DFT results

* MnAgIn$_{2}$Te$_{4}$ (No. 121): PBEsol volume 32.9 Å³/atom